Calculated properties

a-Sn-Ga-Zn-O (cation ratio Sn:Ga:Zn = 47:45:8) by r2SCAN+rVV10 (remark: a learned potential made the glass) => mean Born charge of Ga 3.07 e, mean Born charge of O -2.04 e, mean Born charge of Sn 4.04 e, mean Born charge of Zn 2.26 e
Tm2Ni3B6 (space group Cmmm) by r2SCAN => K_0 204 GPa
CoO₂ (cobalt dioxide) (space group C2/m, no. 12) by r2SCAN+U => density of electronic states at ε_F 0.14 per eV per atom
Co₄Hf₂Si₃Ge (space group Amm2, no. 38) by r2SCAN => DOS near E_F (about ±0.2 eV) 0.454 states/eV per atom
Sn(SO3)2 (space group P21/c), N on O's site, site 4e at 0.37 0.65 0.58 by HSE06 => (+1/0) thermodynamic transition level above the valence band edge 1.40 eV, (+1/0) thermodynamic transition level below the conduction band edge 2.98 eV, (0/-1) thermodynamic transition level above the valence band edge 2.09 eV, (0/-1) thermodynamic transition level below the conduction band edge 2.29 eV
VP₂O₆ (space group C2/c, no. 15) by r2SCAN+U => minimum P–O interatomic distance 1.48 Å, minimum V–O interatomic distance 2.10 Å
Cu₂NiSiO₅ (space group C2/m, no. 12) by r2SCAN+U => asymptotic Curie temperature -26 K
In₂GeSe (space group I-42d, no. 122), Se antisite on the In site (Se_In) by r2SCAN+rVV10 with HSE06 band edges => (+1/0) thermodynamic transition level above the valence band edge 0.04 eV, (+1/0) thermodynamic transition level below the conduction band edge 0.45 eV, (0/-1) thermodynamic transition level above the valence band edge 0.48 eV, (0/-1) thermodynamic transition level below the conduction band edge 0.01 eV
Mg₃Mn₄S₈ (space group C2/m, no. 12) by r2SCAN => plasma frequency ω_p 2.06 eV, rms electron group velocity at E_F 4.22 ×10⁵ m/s, product of electrical resistivity ρ and carrier mean free path λ 53.0 ×10⁻¹⁶ Ω m², lowest Drude plasma frequency 1.94 eV, maximum plasma frequency 2.13 eV, electrical resistivity times electron mean free path (ρ·λ) for transport along the best axis 47.1 ×10⁻¹⁶ Ω m²
Mg(IO3)2 (space group P21), (10-1) surface by r2SCAN => surface energy 0.56 J/m²
AgAu7Sn2Sb2 (space group I4/mmm) by r2SCAN => minimum Au–Sn interatomic distance 2.67 Å, minimum Au–Sb interatomic distance 2.71 Å, minimum Ag–Au interatomic distance 2.89 Å
Sc₂Ni₄Ga₃ (space group Cmce, no. 64) by r2SCAN => orbital-resolved DOS at E_F for Sc 3d (eV⁻¹ per Sc atom) 0.67, orbital-resolved DOS at E_F for Ni 3d (eV⁻¹ per Ni atom) 0.44, orbital-resolved DOS at E_F for Ga 4s (eV⁻¹ per Ga atom) 0.040, orbital-resolved DOS at E_F for Ga 4p (eV⁻¹ per Ga atom) 0.35
Ag2In2GeSe6 (space group Cc) by r2SCAN + SOC (remark: The undoped crystal's own electrons and holes change the coefficient by 10 μV/K or more up to 10¹⁹ per cm³ at 900 K, and the second set's often at heavier doping and lower temperature too. Those values, of which some even have their sign reversed, hang on the gap, and on giving electrons and holes the same relaxation time. r2SCAN usually makes a gap too narrow. HSE06 gives these bands a gap of 1.34 eV) => intrinsic S at T = 600 K (DOS scattering model) -667 μV/K, intrinsic S at T = 900 K (DOS scattering model) -435 μV/K
CaPtGeO₆ (space group P-31c, no. 163) by r2SCAN => vibrational Helmholtz free energy at 50 K 70 meV per atom, vibrational Helmholtz free energy at 100 K 68 meV per atom, vibrational Helmholtz free energy at 200 K 60 meV per atom, vibrational Helmholtz free energy at 298 K 45 meV per atom, vibrational Helmholtz free energy at 600 K -37 meV per atom, vibrational Helmholtz free energy at 1000 K -201 meV per atom
Ca2Ir5InB2 (space group P4/mbm) by r2SCAN => density of electronic states at ε_F 0.25 per eV per atom
NiAg8 (space group I4/mmm) by AM05 => volume per atom 15.9 Å^3/atom